First-principles data

- Ir3Si5 (space group P21/c), (011) surface: r²SCAN surface energy 1.8 J/m2
- XA-type Fe$_{2}$CoSi: r²SCAN volume 11 Å³/atom
- Hf2Ni2Be15 (space group R-3m): r²SCAN width of hyperbolic range 0.00 eV, mean interband ε2 from 800 to 2500 nm 43
- InSiS3, sheet: GGA-PBEsol calculated widest gap near the Fermi level 1.596 eV, calculated gap between filled and empty levels 1.596 eV